First-principles data

formula	symmetry	functional	result
hcp gold	-	HISS	unit cell volume 35.05 Å³; number of atoms in the cell 2
terbium tetraboride	#127	r²SCAN+D3	unit cell volume (Z = 4) 201.2 Å³
TaW4Mo	P21/m	r2SCAN	unit cell volume (12 atoms) 193.8 Å³
MoNi₂Ga	#123	MS0	unit cell volume (4 atoms) 48.77 Å³; volume per atom 12.19 Å³
AlB₇N₈	#187	PBE+D3(BJ)	unit cell volume 158.6 Å³; number of formula units Z 1
Ag4SbAs	P4mm	PET-MAD-S 1.6 (machine-learned potential)	unit cell volume 118.2 Å³; number of atoms in the cell 6
Hf2TiSe4	C2/m	r²SCAN+rVV10	unit cell volume 296.8 Å³; number of formula units Z 2
β-tin	#141	TPSS	unit cell volume 110.4 Å³; number of atoms in the cell 4